Calculated properties

We ran SG4 on rhombohedral NbTa₂C₂ (space group No. 166) and found that its unit cell volume (hexagonal axes) is 188.6 Å³ and its number of formula units Z is 3.
When triclinic La₃Ag₃In (space group No. 2) is calculated with GGA-PBEsol (remark: doubtful: it relaxed to a cell whose proportions differ from the given one's by over 8%), the unit cell volume is 374.4 Å³ and the number of formula units Z is 2.
We ran mBEEF on cubic Co₃Ge (space group No. 221) and found that its unit cell volume is 47.06 Å³ and its number of atoms in the cell is 4.
When AuPd2Sn (space group P3m1) is calculated with GGA-PBEsol, the cell volume V is 69.66 Å³, the number of formula units Z is 1 and the volume per atom is 17.42 Å³.
When rhombohedral SrBiFeMnO₆ (space group No. 146) is calculated with PET-OMat-S (machine-learned potential), the unit cell volume (hexagonal axes) is 363.2 Å³ and the number of atoms in the cell is 30.
When tetragonal ScMgAu₃ (space group No. 107) is calculated with r²SCAN, the conventional cell volume is 181.9 Å³ and the number of formula units Z is 2.
We ran r2SCAN+rVV10 on Co3O4 (space group Fd-3m) and found that its unit cell volume (Z = 8) is 516.3 Å³.
When cubic Ta₄GeSn₃ (space group No. 215) is calculated with r²SCAN, the unit-cell volume is 234.0 Å³ and the number of formula units Z is 1.